SnGeSSe (100) (Pmmn), 4.0 Å slab by PET-OMat-S (machine-learned potential) → surface energy 0.14 J/m²
Er2TeS2 (010) (Immm) by r²SCAN+rVV10 → surface energy 0.59 J/m²
U2SbN2 (103) (I4/mmm), top layer N, then U2Sb by r2SCAN meta-GGA → surface energy 0.98 J/m²
Nd2CoO4 (I4/mmm), (105) surface by r2SCAN meta-GGA → surface energy 1.03 J/m²
CuNb2O6 (C2/c), (10-2) surface by r2SCAN meta-GGA → surface energy 0.58 J/m²
LuBiO3 (Pnma), (010) surface, ending in half a plane of BiO over O by r2SCAN meta-GGA → surface energy 0.87 J/m²
Ag2SbF8 (C2/m), (001) surface, 8.8 Å film by BEEF-vdW (remark: doubtful: it includes the strain energy of another functional's geometry) → surface energy 0.17 J/m²
Ag5InF8 (110) (C2/m), top layer half a plane of Ag, then Ag and F by r2SCAN meta-GGA → surface energy 0.33 J/m²
LiScGeO4 (Pnma), (101) surface by r2SCAN meta-GGA → surface energy 1.09 J/m²
cotunnite-type calcium hydride (001), top layer H, then Ca by r2SCAN meta-GGA → surface energy 0.70 J/m²
sodium ferrite (NaFeO2) (P41212), (302) surface plane by r2SCAN meta-GGA (remark: may be polar) → surface energy 1.08 J/m²
YAlCO (11-20) (R-3m), 8.6 Å slab by DFT-LDA (remark: doubtful: it includes the strain energy of another functional's geometry) → surface energy 2.06 J/m²